{"compound": "CaRuPb2O6", "space_group": "R-3", "system": "+4.5% uniaxial strain along [1-100]", "method": "PBEsol", "magnetic moment [Bohr magnetons per atom]": 0.15}
{"compound": "Ca3Y3MnS8", "space_group": "R-3m", "method": "r2SCAN", "logarithmic derivative of the magnetic moment with respect to volume": 0.03, "bulk modulus (K) [GPa]": 68.1}
{"compound": "MnTeMoO6", "space_group": "P2_12_12", "system": "ultrathin sheet, 2 layers", "method": "r2SCAN+rVV10", "remark": "not the ground state", "cleaving energy [J m-2]": 0.55}
{"compound": "V12Rh3Pt", "space_group": "Pmmm", "method": "r2SCAN", "ε_2^inter(0.5 eV)": 101, "ε_2^inter(0.75 eV)": 86, "ε_2^inter(1 eV)": 52, "ε_2^inter(1.25 eV)": 54, "ε_2^inter(1.5 eV)": 61, "ε_2^inter(2 eV)": 40}
{"compound": "Mg2B2O5 (magnesium pyroborate)", "space_group": "P2_1/c", "method": "r2SCAN", "ε_inf": 2.69, "ionic dielectric constant": 4.01, "index of refraction": 1.64, "optical anisotropy Δn": 0.062, "sub-gap reflectivity R": 0.059, "electronic polarizability [Å³ per formula unit]": 7.33, "experiment": "refractive index = 1.639 (suanite, at 589 nm, biaxial crystal)"}
{"compound": "NbTe4 (niobium tetratelluride)", "space_group": "P4/ncc", "method": "r2SCAN+rVV10", "D(E_F) with spin-orbit interaction [per eV per atom]": 0.15}
{"compound": "SrYIO6", "space_group": "P-31c", "method": "r2SCAN", "E_above_hull [meV atom⁻¹]": 21, "atomization energy per atom [eV/atom]": 4.77, "crystallographic density D_x [g/cm3]": 4.82, "E_form (SOC) [eV/atom]": -2.069}
{"compound": "LiZr2N3", "space_group": "Immm", "method": "r2SCAN", "r2SCAN band gap without spin-orbit coupling [eV]": 1.03}
{"compound": "Pd4PtCu", "space_group": "P2/m", "method": "r2SCAN", "enthalpy of formation [eV/atom]": -0.06}
{"compound": "MoMn2SnN", "space_group": "P4/mmm", "method": "r2SCAN", "Mn–N nearest-neighbor distance [Å]": 2.04, "Mo–N nearest-neighbor distance [Å]": 2.07, "Mo–Sn nearest-neighbor distance [Å]": 2.88}
{"compound": "Pd3PtBi2", "space_group": "Immm", "method": "r2SCAN", "4d orbital population per Pd atom (occupied states)": 9.4, "DOS-weighted average of E − E_F over occupied Pd 4d states [eV]": -2.86, "5d orbital population per Pt atom (occupied states)": 9.1, "DOS-weighted average of E − E_F over occupied Pt 5d states [eV]": -3.03, "6s orbital population per Bi atom (occupied states)": 1.8, "DOS-weighted average of E − E_F over occupied Bi 6s states [eV]": -11.09}
{"compound": "SrYPt2P2", "space_group": "P-3m1", "system": "(11-20) surface plane, 8.2 Å film", "method": "HISS", "WF [eV]": 4.17}